DFT results

Ba$_{2}$ZnBiP (P2$_{1}$/m) by r2SCAN+rVV10 => max. phonon frequency 368 cm-1, highest Γ-point LO phonon wavenumber 368 cm-1, ⟨ω$_{ph}$⟩ 117 cm-1, Debye temperature Θ$_{D}$ based on the mean phonon frequency ⟨ω⟩ 224 K, largest gap in the vibrational density of states (VDOS) 111 cm-1, E$_{ZPE}$ 21.7 meV/atom
Cr3Si-type V$_{3}$Pt by DFT (PBEsol) (remark: without LO-TO splitting) => top zone-centre optical mode 294 cm-1
K2ThI2Br4 (I4/mmm) by r2SCAN+rVV10 => main component V$_{zz}$ of the EFG tensor at K 0.39 ×10²¹ V/m², EFG asymmetry parameter η at the K site 0.00, magnitude of e²qQ/h at the K site 0.570 MHz, maximum potassium nuclear quadrupole resonance (NQR) frequency 0.285 MHz, main component V$_{zz}$ of the EFG tensor at Th 19.8 ×10²¹ V/m², EFG asymmetry parameter η at the Th site 0.00
AcSbBr$_{6}$ (C2/m) by r2SCAN+rVV10 => volume per atom 36.4 Å³/atom